the silver niobium selenide AgNbSe₃ (Cmcm, No. 63) was studied in PBEsol+DMFT, where its electronic heat capacity coefficient γ equals 0.950 mJ/(mol K²).